compound; space group; case; functional; vacuum work function [eV]
(001)-oriented BaSb2 surface; P2_1/m, #11; outermost layer Sb, subsurface Sb; r2SCAN+rVV10; 5.05
Ta6Fe7; R-3m; (0001) surface, ending in Ta over Fe; DFT (r2SCAN); 4.42
(01-12)-oriented Mg2Ni3Rh surface; R-3m, #166; outermost layer 2 Ni, subsurface Mg; DFT (r2SCAN); 4.33
(001)-oriented V2Ru surface; I4/mmm, #139; outermost layer a half-occupied layer of Ru, subsurface V; DFT (r2SCAN); 3.32
(001)-oriented La4YSe5 surface; I4/m, #87; 6.0 Å thick layer; DFT-PBEsol; 2.82
(100)-oriented Pa3Sb4 surface; I-43d, #220; outermost layer a half-occupied layer of Sb, subsurface 2 Pa; r2SCAN+rVV10; 3.85
Ti2Ni2GeSi; Pmc21; (010) surface, 7.0 Å film; HISS; 4.05
(100)-oriented LuNi4Cd surface; F-43m, #216; outermost layer a half-occupied layer of Lu, subsurface 2 Ni; DFT (r2SCAN); 3.41